First-principles data

According to r2SCAN with HSE06 band edges, a missing oxygen atom in K2Pb(OH)6 (#148) (Δμ from equilibrium with the host's decomposition products) (remark: further charges may be stable) has a formation energy with Fermi level in mid gap of 0.77 eV.

According to r²SCAN, Sc3Sn2 (P4/mbm) has an interband ε2 (0.5 eV) of 40, an interband ε2 (0.75 eV) of 36, an interband ε2 (1 eV) of 23, an interband ε2 (1.25 eV) of 14, an interband ε2 (1.5 eV) of 15 and an interband ε2 (2 eV) of 15.

According to r²SCAN, Y2TiAl3 (#166) has an electrons per atom (filled shells, Y 4d) of 2.1, a band centre from the Fermi level (filled shells, Y 4d) of -1.71 eV, an electrons per atom (filled shells, Ti 3d) of 2.8, a band centre from the Fermi level (filled shells, Ti 3d) of -1.05 eV, an electrons per atom (filled shells, Al 3p) of 2.4 and a band centre from the Fermi level (filled shells, Al 3p) of -2.49 eV.

At the CHGNet 0.3.0 (machine-learned potential) level, Ru2Si (#225) shows a volume of 15.2 Å³/atom.

According to r2SCAN+rVV10, a-S-Ge-Te (36 at.% Ge and 14 at.% Te, balance S) (remark: a learned potential made the glass; this method failed its lab check; its conductivities tend to be low) has a Allen-Feldman thermal conductivity (100 K) of 0.148 W/(m K), a Allen-Feldman thermal conductivity (150 K) of 0.164 W/(m K), a Allen-Feldman thermal conductivity (200 K) of 0.172 W/(m K), a Allen-Feldman thermal conductivity (250 K) of 0.177 W/(m K), a Allen-Feldman thermal conductivity (400 K) of 0.183 W/(m K) and a Allen-Feldman thermal conductivity (500 K) of 0.184 W/(m K).

At the HSE06 + spin-orbit coupling level, hole-type charge carriers in ordered chalcopyrite ZnSnP2 shows a highest power factor over relaxation time (with a coefficient of at least 100 microvolt per K, 300 K) of 13 ×10¹⁰ W/(m K² s).

According to r²SCAN, BaCu2As2 (#129) has a mean Bader basin volume (Ba) of 24.0 Å³, a mean Bader basin volume (Cu) of 14.5 Å³ and a mean Bader basin volume (As) of 23.3 Å³.

At the r²SCAN level, PdAuBi (I4mm) shows a states at Fermi level with spin-orbit coupling of 0.35 per eV per atom.

According to r2SCAN+rVV10, CsCaI2Br (#123) has a distance to the next valence band of 0.08 eV.

According to HSE, a defect pair of substitutional carbon on the oxygen site and hydrogen in an interstitial position in m-ZrO2 (remark: C_O–H_i(+7) may not be converged; C_O(+6) may not be converged) has a binding energy (positive if they attract) (Fermi level at the host's own trapped hole's level) of -0.58 eV.

At the r²SCAN level, NbRh2 (#227) shows a density of 10.71 g/cm³, a mean distance to the nearest neighbour of 2.685 Å, a lattice constant a of 7.182 Å and a mean distance from the Rh site to its 6 nearest neighbours of 2.539 Å.

At the r²SCAN level, the (001) surface of Cu2(PO4)F (C2/c) (ending in half a plane of Cu over OF, 2 O, Cu, O, P, P, O, Cu, 2 O, OF, 2 Cu and OF, from the bulk band edges) shows a surface ionization energy of 7.02 eV.

According to r2SCAN+rVV10, RuOBr2 (#71) has a hole mass (along a) of 0.42 m_e, a hole mass (along b) of 2.0 m_e and a hole mass (along c) of 2.1 m_e.

According to r2SCAN+rVV10, Cs3Li2PuBr9 (#164) has a distance to the next valence band of its spin of 0.00 eV.

According to r²SCAN, DyCu4In (#216) has a formation energy of -0.32 eV/atom.

At the r²SCAN level, Mn2Co3Si (#194) shows a formation energy of -0.27 eV/atom.